According to rSCAN, wurtzite cadmium(II) selenide has a heat of formation of -0.75 eV per atom. Experiment gives it a formation enthalpy of -145.62 kJ/mol, or -0.7546 eV/atom.